DFT results

Q: What does optB86b-vdW give for CaCu2Si (R-3m)?
A: The heat of formation is -0.30 eV per atom.

Q: What does DFT-PBEsol give for Y2Pt3Al (P63/mmc)?
A: The heat of formation is -1.19 eV per atom.